Computed values

compound & space group & system & theory & remark & result & observed \\
\hline
RhRu$_2$MnSm$_2$Si$_4$ & C222, orthorhombic & double counting: fixed, kelvin: 600 & PBEsol+DMFT at 600 K with a fixed double counting, paramagnetic & 4f levels left out; 4f moments left out & energy gap from paramagnetic DMFT 0.0 eV; long-lived local magnetic moment (DMFT) 2.4 μ_B; instantaneous local moment from dynamical mean-field theory 2.88 μ_B & - \\
Be$_4$CaBaN$_4$ & Cccm, orthorhombic & - & r2SCAN+rVV10 & - & ρ 3.76 g/cc; energy above the lowest-energy combination of other phases 34 meV atom⁻¹; crystal binding energy relative to isolated atoms 5.14 eV per atom & - \\
L12 Pt$_3$Zr & - & - & DFT-r2SCAN & - & E$_f$ -1.10 eV per atom & Pt3Zr (P63/mmc): formation enthalpy -552 kJ/mol (298 K) \\
NbTi$_2$CN$_2$ & P3m1, trigonal & - & DFT-PBEsol & - & ρ 6.389 g/cc; mean nearest-neighbour distance 2.125 Å; length of lattice vector a 3.036 Å; c 7.445 Å; mean bond length between the Ti site and its 6 nearest neighbours 2.125 Å & - \\